Simulation summary

When chalcopyrite ZnGeAs2 is calculated with DFT (r2SCAN), the hole Fröhlich mass is 0.22 m_e and the electron Fröhlich mass is 0.042 m_e. When anti-bixbyite Mg3N2 is calculated with DFT (r2SCAN), the hole Fröhlich mass is 11 m_e and the electron Fröhlich mass is 0.22 m_e. We ran DFT (r2SCAN) on SnSe (space group No. 11) (remark: The slope is steeper than 3 meV/K, far beyond any that we have tested, so it's doubtful; By 300 K the gap moves by over half of itself, which is too much for a theory of second order) and found that its hole Fröhlich mass is 0.15 m_e and its electron Fröhlich mass is 0.32 m_e. When W2SeS3 (space group No. 6) is calculated with DFT (r2SCAN), the hole Fröhlich mass is 0.71 m_e and the electron Fröhlich mass is 0.57 m_e. When Sn3GeTe4 (space group No. 160) is calculated with DFT (r2SCAN), the hole Fröhlich mass is 0.086 m_e and the electron Fröhlich mass is 0.22 m_e. We ran DFT (r2SCAN) on BaSi6N8 (space group Imm2) and found that its hole Fröhlich mass is 2.0 m_e and its electron Fröhlich mass is 1.2 m_e. We ran DFT (r2SCAN) on Mg3CdTe4 (space group No. 115) and found that its hole Fröhlich mass is 0.87 m_e and its electron Fröhlich mass is 0.19 m_e. We ran DFT (r2SCAN) on α-Ga2O3 (space group No. 167) and found that its hole Fröhlich mass is 2.1 m_e and its electron Fröhlich mass is 0.26 m_e. When half-Heusler TiRhBi is calculated with DFT (r2SCAN), the hole Fröhlich mass is 0.94 m_e and the electron Fröhlich mass is 0.76 m_e.